Computed values

1. monoclinic BiSb₃Te₆ [Cm], Sb vacancy, site 2a at 0.19 0 0.4: HSE06 (remark: further charges may be stable) acceptor ionization energy (0/-) 0.00 eV, acceptor level (0/-) below Ec 0.52 eV, double acceptor level (-/2-) above Ev 0.00 eV, double acceptor level (-/2-) below Ec 0.52 eV, triple acceptor level (2-/3-) above Ev 0.00 eV, triple acceptor level (2-/3-) below Ec 0.52 eV
2. schafarzikite-type zinc antimonite, Zn on the Sb site: r²SCAN with HSE06 band edges acceptor ionization energy (0/-) 1.05 eV, acceptor level (0/-) below Ec 2.57 eV
3. Sn(IO3)4 [P-1], F on O's site, site 2i at 0.27 0.14 0.55: HSE06 transition level (+/-) above Ev 2.66 eV, transition level (+/-) below Ec 1.55 eV
4. 4H-silicon carbide, Ga-for-Si substitution next to interstitial F: HSE06 (remark: at or just beyond a band edge in HSE06) donor level (+/0) above Ev -0.08 eV, donor ionization energy (+/0) 3.22 eV
5. orthorhombic BaNdGaO₄ [P2₁2₁2₁], Ga on the Nd site: r²SCAN with HSE06 band edges (remark: 4f levels left out) donor level (+/0) above Ev 0.92 eV, donor ionization energy (+/0) 4.55 eV
6. α-quartz silica [P3₂21], C-for-Si substitution next to a Sn-for-Si substitution: PBE0 (remark: the host may rearrange around C_Si–Sn_Si(-1); the host may rearrange around C_Si–Sn_Si(-2)) double acceptor level (-/2-) above Ev 6.27 eV
7. tetragonal magnesium germanium nitride [I4̄2d], Mg on the Ge site: r²SCAN with HSE06 band edges (remark: further charges may be stable) double acceptor level (-/2-) above Ev 1.83 eV, double acceptor level (-/2-) below Ec 2.13 eV
8. monoclinic hafnia, Sc-for-Hf substitution next to a Si-for-Hf substitution: HSE06 (remark: the host may rearrange around Sc_Hf–Si_Hf(+1)) double donor level (2+/+) above Ev 0.20 eV, double donor level (2+/+) below Ec 5.48 eV, donor level (+/0) above Ev 0.42 eV, donor ionization energy (+/0) 5.27 eV
9. Zr–Al–O glass (18.2 at.% Zr, 18.2 at.% Al and 63.6 at.% O), As-for-Al substitution, mean over sites: HSE06 (remark: this method failed its lab check; a learned potential made the glass) transition level (2+/0) above Ev 2.42 eV, transition level (2+/0) below Ec 2.86 eV
10. monoclinic Zn₂Sn₂As₃N [C2], Li-for-Zn substitution: HSE06 acceptor ionization energy (0/-) 0.01 eV, acceptor level (0/-) below Ec 0.27 eV
11. zinc oxide, Si-for-Zn substitution: r²SCAN with HSE06 band edges (remark: further charges may be stable) double donor level (2+/+) above Ev 2.40 eV, double donor level (2+/+) below Ec 0.13 eV, donor ionization energy (+/0) 0.03 eV
12. trigonal AgGaP₂Se₆ [P3̄1c], interstitial H: HSE06 transition level (+/-) above Ev 0.96 eV, transition level (+/-) below Ec 0.40 eV
13. YAgTe2 [P-421m], Y on Ag's site: HSE06 double donor level (2+/+) above Ev 1.05 eV, double donor level (2+/+) below Ec 0.40 eV, donor level (+/0) above Ev 1.37 eV, donor ionization energy (+/0) 0.08 eV
14. hexagonal WMo₃Se₈ [P6̄m2], Mo vacancy, site 2h at 1/3 2/3 0.25: r²SCAN+rVV10 with HSE06 band edges (remark: further charges may be stable) acceptor ionization energy (0/-) 0.40 eV, acceptor level (0/-) below Ec 0.98 eV, double acceptor level (-/2-) above Ev 0.92 eV, double acceptor level (-/2-) below Ec 0.46 eV
15. β-silicon nitride, C-for-Si substitution next to a P-for-Si substitution: r2SCAN donor level (+/0) above Ev 2.40 eV, acceptor ionization energy (0/-) 3.25 eV, transition level (-/3-) above Ev 3.88 eV
16. Ag8GeS6 [Pna21], S on Ge's site: HSE06 (remark: further charges may be stable) double donor level (2+/+) above Ev 0.49 eV, double donor level (2+/+) below Ec 1.04 eV, donor level (+/0) above Ev 0.55 eV, donor ionization energy (+/0) 0.99 eV
17. tetragonal Hf₃TiO₈ [I4̄2m], O interstitial: r²SCAN with HSE06 band edges transition level (0/2-) above Ev 2.39 eV, transition level (0/2-) below Ec 2.77 eV
18. tetragonal zinc aluminum selenide [I4̄], Se on the Zn site: HSE06 (remark: further charges may be stable) double donor level (2+/+) above Ev 0.26 eV, double donor level (2+/+) below Ec 3.04 eV, donor level (+/0) above Ev 0.73 eV, donor ionization energy (+/0) 2.56 eV, transition level (0/2-) above Ev 2.06 eV, transition level (0/2-) below Ec 1.24 eV
19. monoclinic Zr₅Ti₇O₂₄ [Pc], Zr vacancy, site 2a at 0.78 0.25 0.72: r²SCAN with HSE06 band edges transition level (4+/3+) above Ev 0.83 eV, transition level (4+/3+) below Ec 4.01 eV, transition level (0/2-) above Ev 1.58 eV, transition level (0/2-) below Ec 3.25 eV, transition level (2-/4-) above Ev 1.72 eV, transition level (2-/4-) below Ec 3.12 eV
20. rhombohedral Bi₂MgSe₄ [R3̄m], Pb-for-Bi substitution: HSE06 acceptor ionization energy (0/-) 0.00 eV, acceptor level (0/-) below Ec 1.20 eV
21. monoclinic Li₄Ca₂MgSi₂N₆ [C2/m], Al-for-Si substitution: DD-RSH-CAM (remark: further charges may be stable) donor level (+/0) above Ev 0.33 eV, donor ionization energy (+/0) 5.22 eV, acceptor ionization energy (0/-) 1.26 eV, acceptor level (0/-) below Ec 4.29 eV
22. Cd3ZnTe4 [P-43m], Te on Zn's site: DD-RSH-CAM double donor level (2+/+) above Ev 0.36 eV, double donor level (2+/+) below Ec 1.76 eV, donor level (+/0) above Ev 0.59 eV, donor ionization energy (+/0) 1.53 eV, acceptor ionization energy (0/-) 1.60 eV, acceptor level (0/-) below Ec 0.52 eV
23. La–Al–O glass (20 at.% La, 20 at.% Al and 60 at.% O), B-for-Al substitution, mean over sites: HSE06 (remark: this method failed its lab check; a learned potential made the glass) donor level (+/0) above Ev 0.68 eV, donor ionization energy (+/0) 4.58 eV
24. Cu2CdSiSeS3 [Cm], Mg on Cu's site: HSE06 donor level (+/0) above Ev 2.06 eV, donor ionization energy (+/0) 0.03 eV